{"formula": "Sr2BiInSe5", "sg": "Cmc21", "xc": "r²SCAN+rVV10", "principal component of the electric field gradient at the bismuth site [×10²¹ V/m²]": -14.9, "EFG asymmetry (Bi)": 0.16, "magnitude of the Bi quadrupole coupling constant [MHz]": 152, "highest NQR transition frequency for Bi [MHz]": 25.3, "principal component of the electric field gradient at the indium site [×10²¹ V/m²]": 8.40, "EFG asymmetry (In)": 0.86}